{"formula": "V4O7", "sg": "P-1", "xc": "r2SCAN+U", "average on-site IFC (V) [N/m]": 314, "average on-site IFC (O) [N/m]": 200}
{"formula": "orthorhombic ordered Rb0.5K0.25Li0.25Br", "sg": "Imma, orthorhombic", "xc": "r2SCAN+rVV10", "shortest Li–Br bond length [Å]": 2.89, "shortest K–Br bond length [Å]": 3.18, "shortest Rb–Br bond length [Å]": 3.28}